Simulation summary

[PBE] Y3Si6N11 in P4bm: volume of the conventional unit cell (Z = 2) = 484.9 Å³
[optB86b-vdW] rhombohedral InAlSb2 in #160: volume of the conventional unit cell (hexagonal axes) = 781.2 Å³, number of atoms in the cell = 24
[rVV10] AlBP2 in Amm2: volume of the conventional unit cell (Z = 6) = 492.7 Å³
[OFR2] trigonal CaMg2Bi2 in #164: volume of the conventional unit cell (5 atoms) = 146.3 Å³
[MACE-MPA-0 (machine-learned potential)] Li3PSe4 in I-42m: volume of the conventional unit cell = 386.5 Å³, number of atoms in the cell = 16
[PBEsol] orthorhombic La2Zn6SiGe in #38: volume of the conventional unit cell (20 atoms) = 368.9 Å³, volume per atom = 18.45 Å³
[r2SCAN] tetragonal Co4Be3Si in #139: volume of the conventional unit cell = 142.7 Å³, number of formula units Z = 2
[EAM (force field)] L11 NiCu: volume of the conventional unit cell (hexagonal axes, 6 atoms) = 68.44 Å³
[HSE06] monoclinic CdHgMg2SSe3 in #8: volume of the conventional unit cell (32 atoms) = 860.1 Å³
[r2SCAN] cubic RbLi3Ta4O12 in #204: volume of the conventional unit cell (40 atoms) = 449.6 Å³
[PBEsol] cubic YP in #225: volume of the conventional unit cell (8 atoms) = 175.8 Å³, volume per atom = 21.97 Å³
[r2SCAN+rVV10] triclinic MnZn7In15Sn8BiSb32 in #1: volume of the conventional unit cell = 2128 Å³, number of formula units Z = 1
[r2SCAN+rVV10] SnPb2O4 in P1: volume of the conventional unit cell = 246.3 Å³, number of atoms in the cell = 14
[PBEsol] monoclinic Au3Ag2In2 in #12: volume of the conventional unit cell = 261.4 Å³, number of formula units Z = 2
[LDA] tetragonal Mg4CuZn in #97: volume of the conventional unit cell = 217.6 Å³, number of atoms in the cell = 12
[r2SCAN] monoclinic NaCaSiTe3 in #12: volume of the conventional unit cell (Z = 4) = 789.6 Å³, volume per atom = 32.90 Å³